First-principles data

Crystal & Symmetry & Functional & Result \\
\hline
Ba$_2$AgAuSb$_2$ & P$\bar{6}$m2, No. 187 & MACE-MPA-0 (machine-learned potential) & volume of the conventional unit cell (Z = 1) 190.0 Å³ \\
V$_2$Ti$_2$O$_7$ & P$\bar{1}$, No. 2 & DFT-HSE06 & conventional cell volume 132.7 Å³; number of atoms in the cell 11; volume per atom 12.07 Å³ \\
Al3Ag & Pm-3m & PET-OMAD-S (machine-learned potential) & cell volume V (Z = 1) 65.36 Å³ \\
Ta$_5$Rh$_2$ & I4/mmm, No. 139 & DFT-HSE06 & unit-cell volume 236.9 Å³; number of formula units Z 2; volume per atom 16.92 Å³ \\
Fr$_2$TcF$_6$ & Fm$\bar{3}$m, No. 225 & DFT-r2SCAN & unit-cell volume 798.8 Å³; number of atoms in the cell 36; volume per atom 22.19 Å³ \\
PbMgSeTe & R3m, No. 160 & DFT-PBEsol & volume of the unit cell (hexagonal axes, Z = 3) 323.2 Å³ \\
SnHfSi$_2$O$_7$ & C2, No. 5 & r²SCAN+D3(BJ)-ATM & unit cell volume (Z = 2) 276.5 Å³ \\
Lu$_2$CoAl$_3$ & P6$_3$/mmc, No. 194 & DFT-r2SCAN & unit-cell volume (Z = 2) 213.2 Å³ \\
CaVSe$_3$ & Pnma, No. 62 & DFT-PBEsol & volume of the conventional unit cell (Z = 4) 418.7 Å³ \\
Li$_3$Fe$_5$O$_8$ & P1, No. 1 & DFT-r2SCAN & unit cell volume (16 atoms) 175.8 Å³ \\
HfWSi & P$\bar{6}$2m, No. 189 & DFT-r2SCAN & unit cell volume 147.1 Å³; number of atoms in the cell 9 \\
MnRh$_4$Ir & Cmmm, No. 65 & DFT-r2SCAN & unit cell volume 164.9 Å³; number of formula units Z 2 \\